Computed values

[PET-OMAD-S (machine-learned potential)] pyrite-type osmium diselenide: longitudinal speed of sound in a polycrystal = 5.126 km/s, transverse speed of sound in a polycrystal = 2.982 km/s, elastic Debye temperature = 380.0 K
[r2SCAN] Ag1 Bi1 Na2 O4 [P2/c]: calculated least direct gap = 0.08 eV